- BaMg$_6$Zn$_6$ (Immm): DFT-r2SCAN colour CIELAB (L*) 92, colour CIELAB (a*) -1, colour CIELAB (b*) 0.00, colour CIELAB (C*) 1
- ScSnTe (P4/nmm): r²SCAN+rVV10 colour CIELAB (L*) 73, colour CIELAB (a*) -1, colour CIELAB (b*) -6, colour CIELAB (C*) 6
- Ti$_3$C (Immm): DFT-r2SCAN colour CIELAB (L*) 75, colour CIELAB (a*) 0.00, colour CIELAB (b*) 3, colour CIELAB (C*) 3
- TaW2 (Fmmm): DFT-r2SCAN colour CIELAB (L*) 79, colour CIELAB (a*) 2, colour CIELAB (b*) 3, colour CIELAB (C*) 4